Calculated properties

We ran DFT (PBE) on GeSSc2Te3 (space group #44) and found that its unit cell volume (14 atoms) is 389.0 Å³.
When LiMnO6Si2 (space group #15) is calculated with r2SCAN+U, the unit cell volume (40 atoms) is 412.4 Å³ and the volume per atom is 10.31 Å³.
When O4TiZr (space group #119) is calculated with r2SCAN+rVV10, the conventional cell volume is 153.4 Å³, the number of atoms in the cell is 12 and the volume per atom is 12.78 Å³.
When CaGaN (space group P4/mmm) is calculated with PET-MAD-S 1.6 (machine-learned potential), the unit cell volume (Z = 1) is 48.53 Å³.
When Br6NiSr (space group #148) is calculated with r2SCAN meta-GGA, the unit cell volume (hexagonal axes, 24 atoms) is 700.7 Å³.
We ran r2SCAN+rVV10 on AlCl6Cs2Rb (space group #225) and found that its volume of the unit cell is 1236 Å³, its number of formula units Z is 4 and its volume per atom is 30.91 Å³.
We ran DFT (PBEsol) on MgPbCdO2ICl (space group Cm) and found that its cell volume is 295.8 Å³ and its number of atoms in the cell is 14.
When Br2Mn2O5Sr3 (space group #139) is calculated with DFT (PBEsol), the volume of the unit cell (Z = 2) is 392.3 Å³.
We ran r2SCAN+D4 on Bi2Pt2AuTe4 (space group P-3m1) and found that its unit cell volume (9 atoms) is 232.1 Å³.
When Si4TaTi3 (space group #47) is calculated with PET-MAD-S 1.6 (machine-learned potential), the unit-cell volume is 118.0 Å³ and the number of atoms in the cell is 8.
When BaCaCu4Si4 (space group #65) is calculated with DFT (PBEsol), the volume of the conventional unit cell is 340.4 Å³ and the number of formula units Z is 2.
We ran DFT-LDA on Cd2SeTe (space group #156) and found that its unit cell volume (4 atoms) is 120.7 Å³.
When Sr2CeSnO6 (space group P21/c) is calculated with r2SCAN meta-GGA, the volume of the unit cell (Z = 2) is 293.0 Å³.
When BrCl2Sc (space group #1) is calculated with PET-OMAD-S+D3(BJ) (machine-learned potential), the unit-cell volume (Z = 2) is 203.0 Å³.
We ran PET-OMat-S (machine-learned potential) on MgHf4Zn (space group P4/mmm) and found that its volume of the unit cell is 128.2 Å³, its number of atoms in the cell is 6 and its volume per atom is 21.37 Å³.
When In4Ga3Sb7 (space group R3m) is calculated with r2SCAN meta-GGA, the cell volume V (hexagonal axes, Z = 3) is 1365 Å³.
When O3-NaCoO2 (space group R-3m) is calculated with MACE-MPA-0 (machine-learned potential), the volume of the conventional unit cell (hexagonal axes, Z = 3) is 120.2 Å³ and the volume per atom is 10.02 Å³.
We ran r2SCAN meta-GGA on AsB4N2Sb (space group #115) and found that its cell volume (8 atoms) is 83.87 Å³.
We ran TM on LuPo (space group Fm-3m) and found that its unit-cell volume (8 atoms) is 232.1 Å³.
We ran PBE+D3(BJ) on ScNbPS2 (space group R3m) and found that its unit cell volume (hexagonal axes) is 278.7 Å³ and its number of atoms in the cell is 15.
We ran SevenNet-0 (machine-learned potential) on C6Si5Ti (space group #156) and found that its volume of the conventional unit cell (Z = 1) is 130.3 Å³ and its volume per atom is 10.86 Å³.
We ran r2SCAN meta-GGA on FHfN (space group #129) and found that its unit cell volume (6 atoms) is 79.14 Å³.
When IrMoNi3Ru3 (space group #115) is calculated with MACE-MPA-0 (machine-learned potential), the cell volume is 105.1 Å³, the number of atoms in the cell is 8 and the volume per atom is 13.14 Å³.
When D03 Fe3Si is calculated with r2SCAN+rVV10, the volume of the unit cell is 176.4 Å³, the number of atoms in the cell is 16 and the volume per atom is 11.03 Å³.
When AlSbSi (space group #156) is calculated with r2SCAN meta-GGA, the unit cell volume is 157.9 Å³ and the number of formula units Z is 2.
When C3Ho2Ta2 (space group #12) is calculated with r2SCAN meta-GGA, the conventional cell volume (14 atoms) is 214.1 Å³ and the volume per atom is 15.29 Å³.
When Ti3NbAl2 (space group P-3m1) is calculated with r2SCAN+rVV10, the volume of the conventional unit cell is 98.76 Å³ and the number of formula units Z is 1.
We ran AM05 on IrZr2 (space group #140) and found that its conventional cell volume is 235.5 Å³ and its number of formula units Z is 4.
We ran DFT (PBEsol) on O2Si (space group #182) and found that its volume of the unit cell is 192.0 Å³ and its number of formula units Z is 4.
When face-centered cubic Zr is calculated with DFT (PBE), the cell volume V (4 atoms) is 92.77 Å³.
We ran PET-MAD-S 1.6 (machine-learned potential) on AuFrS (space group #63) and found that its cell volume V is 430.7 Å³ and its number of formula units Z is 4.
We ran DFT (PBEsol) on R8 Ge and found that its cell volume (hexagonal axes, 24 atoms) is 493.7 Å³ and its volume per atom is 20.57 Å³.